First-principles data

Calculations on CoNb<sub>2</sub>O<sub>6</sub> (space group Pbcn) with B3LYP yield a high-frequency dielectric constant ε<sub>∞</sub> of 4.94.
With HSE06, we obtain for Cu<sub>2</sub>FeRh<sub>3</sub>O<sub>7</sub> (space group R3m) a volume of 11.4 Å^3/atom.
With r2SCAN, we obtain for NH4CdCl3-type RbPbI<sub>3</sub> a volume of 44.3 Å^3/atom.
Calculations on MgVAsO<sub>6</sub> (space group P-31c) with HSE06 yield a calculated bandgap energy of 2.81 eV.